Computed values

We ran r²SCAN on AlSi10C12P (space group P3, trigonal) and found that its net moment m per formula unit is 0.00 Bohr magnetons.

We ran r²SCAN on SrCdBi2 (space group I4/mmm) and found that its net moment m per formula unit is 0.00 Bohr magnetons.

We ran GGA-PBEsol on Ni3In (space group Pm-3m) and found that its net moment m per formula unit is 0.70 Bohr magnetons.

We ran r²SCAN on Pd3Cu22Ag2Au9 (space group C2/m) and found that its net moment m per formula unit is 0.00 Bohr magnetons.

When the manganese aluminum carbide Mn3Al6C2 (space group I4/mmm, tetragonal) is calculated with r²SCAN (remark: the magnetic order is undecided), the net moment m per formula unit is 0.00 Bohr magnetons.

We ran r²SCAN on intermetallic Sc5Sn4 (space group Pnma, orthorhombic) and found that its net moment m per formula unit is 0.00 Bohr magnetons.

We ran r²SCAN on the osmium telluride Os3Te8 (space group R-3, rhombohedral) and found that its net moment m per formula unit is 0.00 Bohr magnetons.

We ran GGA-PBEsol on the rhenium osmium boride ReOs3B4 (space group P-6m2, hexagonal) and found that its net moment m per formula unit is 0.00 Bohr magnetons.